DFT results

Within diffusion Monte Carlo on cohesion (with LDA's fixed nodes), Be3P2 [I41/acd] is found to have a DMC atomization energy per atom of 3.67 eV atom⁻¹. The (010) surface of Hf3Sn2O8 [Pc] was studied in r2SCAN, where its surface energy γ equals 1.29 J/m². CaIr2LaZn [Imm2] was studied in r2SCAN, where its C_abs/V of a small sphere in water (400–700 nm) equals 14 μm²/μm³ and its C_abs/V of a small sphere in water (700–1350 nm) equals 5.0 μm²/μm³. amorphous In16Se73S11 (at.%) was studied in r²SCAN+rVV10 (remark: a learned potential made the glass), where its mass density equals 4.55 g/cc. Within mBEEF, Al4V2Y [I4/mmm] is found to have a formation energy from the elements of -0.39 eV atom⁻¹. Within r²SCAN with spin–orbit coupling, holes in the valence band of AgPS3 [C2/m] is found to have a Seebeck coefficient at 900 K and a carrier concentration of 1e+18 cm⁻³ of 788 μV/K, a Seebeck coefficient at 900 K and a carrier concentration of 1e+19 cm⁻³ of 592 μV/K, a Seebeck coefficient at 900 K and a carrier concentration of 1e+20 cm⁻³ of 393 μV/K and a Seebeck coefficient at 900 K and a carrier concentration of 1e+21 cm⁻³ of 195 μV/K. Mn2TiSnO6 [R3] was studied in r²SCAN+U, where its Nv at 300 K equals 1.8e+20 per cm³, its separation of the two highest valence bands in the VBM spin channel equals 0.00 eV and its splitting between the highest spin-up and highest spin-down valence states equals 0.08 eV. N on Se's site in CdZn3Se4 [Amm2] (site 2b at 0.5 0 0.86) was studied in r²SCAN+rVV10 with HSE06 band edges (remark: further charges may be stable), where its ε(0/−) − Ev equals 0.07 eV and its Ec − ε(0/−) equals 1.96 eV. Within r²SCANh, 3R-copper(I) aluminate is found to have a formation energy from the elements of -2.33 eV atom⁻¹. Within r2SCAN, Ru3TaY2 [Cmmm] is found to have an interband ε2 averaged over 800–2500 nm of 25. Within r2SCAN, Pt4TaZn3 [P4/mmm] is found to have a real permittivity ε′ at 633 nm of -7.3 and an optical dielectric constant (imaginary part, 633 nm) of 18. N5Sc4Ta [Immm] was studied in r2SCAN, where its elastic modulus c11 equals 475 GPa, its elastic modulus c12 equals 114 GPa, its elastic modulus c13 equals 129 GPa, its elastic modulus c22 equals 513 GPa, its elastic modulus c23 equals 114 GPa and its elastic modulus c33 equals 475 GPa. Ru3Sc2Ta [Cmmm] was studied in r2SCAN, where its Sc 3d partial density of states at the Fermi level per eV per Sc atom equals 0.18, its Ta 5d partial density of states at the Fermi level per eV per Ta atom equals 0.20 and its Ru 4d partial density of states at the Fermi level per eV per Ru atom equals 0.18. Within HSE06, AuCl2HRb4 [P2/m] is found to have a calculated band gap of 3.49 eV. Al3LiSb2Sn [Imm2] (temperature: 300, carriers: holes, doping: 19) was studied in r2SCAN, where its AMSET p-type PF_best/PF_worst at 300 K and the optimal doping for the best axis equals 1.2, its figure of merit zT at 300 K and optimal hole doping, using an assumed value of κl equals 0.53, its valence-band deformation potential equals 2.8 eV, its high-frequency dielectric constant ε∞ used in the AMSET calculation equals 12.3 and its static dielectric constant εs (AMSET input) equals 14.4. Pb2Sn2Se2STe [Amm2] was studied in PBE0-1/3 (remark: doubtful: it includes the strain energy of another functional's geometry), where its mixing energy relative to Pb2Sn2S3Te and Pb2Sn2Se3Te in the Amm2 structure equals 5.602 meV/atom. Within r²SCAN and r²SCAN+rVV10, GaSSe [P1] is found to have a largest component of the Pockels tensor of 11.0 pm/V, a (n³r)_max of 277 pm/V and a largest n³r divided by the dielectric constant along the field of 23.2 pm/V. Within PBEsol, with HSE06's band energies, WTeSe [P-6m2] (carriers: holes) is found to have a μh (best axis, full matrix elements) of 1100 cm² V⁻¹ s⁻¹, a basal-plane hole mobility of 1100 cm² V⁻¹ s⁻¹, a hole mobility parallel to the c axis of a uniaxial crystal of 770 cm² V⁻¹ s⁻¹, a weighted hole mobility μ(m*_DOS/me)^(3/2) of 410 cm² V⁻¹ s⁻¹, a hole transport relaxation time τh of 330 fs and a magnitude of the thermoelectric power α for hole doping of 10¹⁸ cm⁻³ within that model of 370 μV/K. Within HISS, OTi6 [P-31m] (-2% axial strain in the [11-20] direction) is found to have a calculated band gap of 0.00 eV. Within r²SCAN+rVV10, CrLiP2S6 [C2/c] is found to have a band gap pressure coefficient of -64.8 meV/GPa, a calculated band-gap deformation potential dE_g/d ln V of 1.36 eV, a calculated hydrostatic deformation potential of the lowest direct gap (dE/d ln V) of 1.21 eV, a slope of ln(magnetic moment) vs. ln(volume) of 0.08 and a bulk modulus (K) of 20.9 GPa. AlMgSb [Cmcm] was studied in r²SCAN+rVV10, where its ρ equals 3.47 g/cc, its energy relative to competing phases equals 195 meV/atom, its cohesive energy of the solid equals 2.92 eV atom⁻¹ and its total density of states (TDOS) at EF equals 0.06 per eV per atom. sodium metaborate [R-3c] was studied in r2SCAN, where its first-neighbor distance r(B–O) equals 1.31 angstrom and its first-neighbor distance r(Na–O) equals 2.44 angstrom. Within r2SCAN, CoNiO2 [R-3m] (ε_biax = +2.4% in the (0001) plane) is found to have a N(E) within ~0.2 eV of EF of 0.207 states/eV per atom, an avg. Fermi velocity vF of 4.052 10⁵ m/s, an E(ε) − E(0) of 11.63 meV/atom and a mean in-plane normal stress in the tension-positive convention of 7.931 GPa. Fe2CoSn3 [Cmmm] was studied in r²SCAN with spin–orbit coupling, where its μ_orb of Co (spins ∥ b) equals 0.071 μ_B, its orbital contribution to the Fe magnetic moment with spins oriented along the a axis equals 0.064 μ_B and its orbital contribution to the Co magnetic moment with spins oriented along the a axis equals 0.075 μ_B.